Simulation summary

Task: estimate the r²SCAN result for ZrF4 [P21/c].
Answer: mass density at room temperature 4.57 g/cc, static bulk modulus 97 GPa, bulk modulus (0 K) 97 GPa, bulk modulus (300 K) 97 GPa, isobaric heat capacity at room temperature 103.5 J/(mol K) and gravimetric heat capacity (T = 300 K) 0.619 J/(g K)
Experiment gives ZrF4 (monoclinic, C2/c) a density of 4.6 g/cm³ (single crystal) and a heat capacity of 103.7 J/(mol K) (298 K).

Task: estimate the PBEsol+DMFT result for Al₅TiW₂ [P4/mmm].
Answer: Sommerfeld coefficient 11.128 mJ/(mol K²)